First-principles data

monoclinic Rh2PtGe4 (C2/m, monoclinic) by r2SCAN meta-GGA -> energy above the ground-state hull 65 meV/atom, atomization energy per atom 5.01 eV atom⁻¹, density of states at the Fermi level 0.33 per eV per atom, Sommerfeld parameter γ from the bare DOS at EF 5.46 mJ/(mol K²), ρ 9.99 g/cm³, E_form (SOC) -0.415 eV atom⁻¹
trigonal Cs3NaPu2Br9 (P-3m1, trigonal) by r2SCAN+U -> energy above the ground-state hull 0.0 meV/atom, density of states at the Fermi level 0.44 per eV per atom, Sommerfeld parameter γ from the bare DOS at EF 15.6 mJ/(mol K²), ρ 4.58 g/cm³, N(EF) with SOC 0.49 per eV per atom
orthorhombic Ba10Ta10O21N9 (Pmmm, orthorhombic) by r2SCAN meta-GGA -> energy above the ground-state hull 52 meV/atom, atomization energy per atom 6.72 eV atom⁻¹, density of states at the Fermi level 0.07 per eV per atom, Sommerfeld parameter γ from the bare DOS at EF 8.0 mJ/(mol K²), ρ 8.77 g/cm³, E_form (SOC) -2.661 eV atom⁻¹
orthorhombic Zr3Ti (Pmmn, orthorhombic) by r2SCAN meta-GGA -> energy above the ground-state hull 44 meV/atom, atomization energy per atom 5.39 eV atom⁻¹, density of states at the Fermi level 0.86 per eV per atom, Sommerfeld parameter γ from the bare DOS at EF 8.08 mJ/(mol K²), ρ 6.09 g/cm³